{"formula": "K3SnF7", "sg": "Cm", "xc": "r²SCAN", "Bader volume averaged over K sites [Å3]": 19.9, "Bader volume averaged over Sn sites [Å3]": 9.1, "Bader volume averaged over F sites [Å3]": 16.2}
{"formula": "monoclinic Cd2Ge2As3N", "sg": "C2, no. 5", "xc": "r²SCAN", "mass density [g/cm³]": 5.85, "E_compound − E_competing phases [meV atom⁻¹]": 115, "crystal binding energy relative to isolated atoms [eV per atom]": 2.96, "Fermi-level density of states [per eV per atom]": 0.00}
{"formula": "orthorhombic NpMgBa2S5", "sg": "Cmc21, no. 36", "xc": "r²SCAN+rVV10", "unsigned on-site spin magnetic moment (Np, w/ SOC) [μB]": 2.74}
{"formula": "hexagonal Ga2Co3La", "sg": "P6/mmm, no. 191", "xc": "r²SCAN", "ε2^inter(3 eV)": 14, "ε2^inter(5 eV)": 7.6}
{"formula": "monoclinic Pd3Mg2O8", "sg": "C2/m, no. 12", "xc": "r²SCAN", "frequency of the highest polar LO mode [cm^-1]": 710}
{"formula": "cubic TaAlSrBaO6", "sg": "F-43m, no. 216", "xc": "HSEsol", "calculated smallest direct band-gap energy Eg,dir [eV]": 5.22, "mass density [g/cm³]": 7.36, "E_compound − E_competing phases [meV atom⁻¹]": 8}
{"formula": "a-Co67Fe21Hf12", "xc": "r²SCAN", "remark": "a learned potential made the glass; some cells are partly ordered", "harmonic cV at 500 K [J g⁻¹ K⁻¹]": 0.334, "harmonic cV at 600 K [J g⁻¹ K⁻¹]": 0.336}
{"formula": "triclinic C11H24Cl6Al2Te2", "sg": "P-1, no. 2", "xc": "r²SCAN+D3(BJ)", "calculated VBM–CBM gap [eV]": 4.40}
{"formula": "CoSi2 on InAs(001)", "xc": "r²SCAN", "specific interfacial energy [J/m2]": 1.61}
{"formula": "CaPt3Cu2", "sg": "P6/mmm", "xc": "r²SCAN", "volume [Å3/atom]": 16.9}
{"formula": "Sr3Au2P4", "sg": "C2/m", "xc": "r²SCAN", "enthalpy of formation [eV per atom]": -0.91}
{"formula": "monoclinic In3Rh2Mg4", "sg": "C2/m, no. 12", "xc": "r²SCAN", "B0 [GPa]": 70}
{"formula": "cubic Mg4P6N12Se", "sg": "I-43m, no. 217", "xc": "r²SCAN", "remark": "without LO-TO splitting", "highest optical phonon frequency at Γ [cm^-1]": 1170}
{"formula": "monoclinic Ga2Ca3N4", "sg": "C2/c, no. 15", "case": "silicon atom occupying a gallium lattice site", "xc": "HSE06", "remark": "further charges may be stable", "trap level Et − Ev (+/-) [eV]": 3.12, "trap depth Ec − Et (+/-) [eV]": 0.06}
{"formula": "non-crystalline Si0.3333O0.6667", "case": "platinum atom occupying a silicon site, mean value for the sites sampled", "xc": "r²SCAN", "remark": "the same calculation in HSE06 failed its lab check; a learned potential made the glass", "trap level Et − Ev (+/0) [eV]": 0.60, "trap level Et − Ev (0/-) [eV]": 2.79, "trap level Et − Ev (-/2-) [eV]": 4.48}
{"formula": "PbZrO3", "sg": "Pba2", "case": "holes", "xc": "r²SCAN with spin–orbit coupling", "maximum PF/τ at room temperature [×10¹⁰ W/(m K² s)]": 13, "maximum PF/τ at 600 K [×10¹⁰ W/(m K² s)]": 28, "maximum PF/τ at 900 K [×10¹⁰ W/(m K² s)]": 39}